Computed values

TaNbCo4Al6 (I4/mmm), +1% biaxial strain in the (100) plane, other dimensions held by optB88-vdW → density of states N(E) averaged over approximately E_F ± 0.4 eV 0.534 states/eV per atom